DFT results

| Formula | Symmetry | System | Method | Surface ionization energy [eV] |
|---|---|---|---|---|
| CdAg₂GeSe₃Te | No. 8 | (010) surface, 12.6 Å film | GGA-PBEsol | 5.53 |